Computed values

Formula, Symmetry, Method, Magnetic moment [μ_B/atom]
monoclinic MoNiPd4, "P2/m, no. 10", r2SCAN, 0.00
orthorhombic O4TiV2, "Ama2, no. 40", r²SCAN+U, 0.00